Computed values

r2SCAN+rVV10 shifted to the HSE06 gap predicts that monoclinic NaRbS2Zn (space group C2/c) has a static refractive index n(0) of 1.97, an ε∞ of 3.89, an index of refraction n for 589 nm light of 2.04, a long-wavelength birefringence of 0.081, an optical birefringence at 589 nm of 0.087 and an Abbe number (νd) of 19.